1. C1 La2 Sc1 Sn1 in No. 123: r²SCAN average atomic basin volume of lanthanum from Bader analysis 23.9 Å³, average atomic basin volume of scandium from Bader analysis 14.4 Å³, average atomic basin volume of tin from Bader analysis 45.9 Å³, average atomic basin volume of carbon from Bader analysis 19.1 Å³